When ordered Mg0.75Zn0.25S in P-43m is calculated with Boltzmann equation in r2SCAN, the average κ_L at room temperature (BTE, r2SCAN) is 17.73 W/(m K), the lowest directional κ_L at room temperature (r2SCAN, phonon BTE) is 17.73 W/(m K), the ratio of largest to smallest principal lattice thermal conductivity at room temperature from the phonon Boltzmann equation at the r²SCAN level is 1.00, the average phonon linewidth-to-frequency ratio at room temperature from the Boltzmann transport equation with r2SCAN is 0.78 % and the fraction of the phonon thermal conductivity carried by interband tunneling at room temperature (r2SCAN BTE) is 1.52 %.

We ran Boltzmann equation in r2SCAN on TlPd2Fe6LaSb24 in P2 (temperature: 300) and found that its average κ_L at room temperature (BTE, r2SCAN) is 2.12 W/(m K), its lowest directional κ_L at room temperature (r2SCAN, phonon BTE) is 2.00 W/(m K), its ratio of largest to smallest principal lattice thermal conductivity at room temperature from the phonon Boltzmann equation at the r²SCAN level is 1.13, its average phonon linewidth-to-frequency ratio at room temperature from the Boltzmann transport equation with r2SCAN is 0.89 % and its fraction of the phonon thermal conductivity carried by interband tunneling at room temperature (r2SCAN BTE) is 10.65 %.

We ran Boltzmann equation in r2SCAN+rVV10 on SrAgAs in P63/mmc (temperature: 300, grain: 50) and found that its average κ_L at room temperature (BTE, r2SCAN) is 2.73 W/(m K), its lowest directional κ_L at room temperature (r2SCAN, phonon BTE) is 2.27 W/(m K), its ratio of largest to smallest principal lattice thermal conductivity at room temperature from the phonon Boltzmann equation at the r²SCAN level is 1.30, its average phonon linewidth-to-frequency ratio at room temperature from the Boltzmann transport equation with r2SCAN is 1.94 %, its fraction of the phonon thermal conductivity carried by interband tunneling at room temperature (r2SCAN BTE) is 3.06 % and its direction-averaged lattice thermal conductivity κ_L for 50 nm grains at room temperature from dispersion-corrected r2SCAN is 1.8 W/(m K).

We ran Boltzmann equation in r2SCAN+rVV10 on silver aluminum telluride in I-42d (temperature: 300) and found that its average κ_L at room temperature (BTE, r2SCAN) is 1.50 W/(m K), its lowest directional κ_L at room temperature (r2SCAN, phonon BTE) is 1.43 W/(m K), its ratio of largest to smallest principal lattice thermal conductivity at room temperature from the phonon Boltzmann equation at the r²SCAN level is 1.08, its average phonon linewidth-to-frequency ratio at room temperature from the Boltzmann transport equation with r2SCAN is 2.72 % and its fraction of the phonon thermal conductivity carried by interband tunneling at room temperature (r2SCAN BTE) is 5.67 %.

We ran Boltzmann equation in r2SCAN on InSc2O in P63/mmc (temperature: 300) (remark: without scattering by electrons; metallic, and in good metals electrons carry most of the heat; the lattice part leaves out scattering by electrons, so may be too high) and found that its average κ_L at room temperature (BTE, r2SCAN) is 9.96 W/(m K), its lattice thermal conductivity along the least conductive direction at room temperature (r2SCAN) is 7.30 W/(m K) and its ratio of largest to smallest principal lattice thermal conductivity at room temperature from the phonon Boltzmann equation at the r²SCAN level is 1.55.

We ran Boltzmann equation in r2SCAN+rVV10 on Au3InO6 in R-3m (temperature: 300) and found that its average κ_L at room temperature (BTE, r2SCAN) is 23.18 W/(m K), its lowest directional κ_L at room temperature (r2SCAN, phonon BTE) is 1.79 W/(m K), its ratio of largest to smallest principal lattice thermal conductivity at room temperature from the phonon Boltzmann equation at the r²SCAN level is 18.89, its average phonon linewidth-to-frequency ratio at room temperature from the Boltzmann transport equation with r2SCAN is 0.70 % and its fraction of the phonon thermal conductivity carried by interband tunneling at room temperature (r2SCAN BTE) is 0.86 %.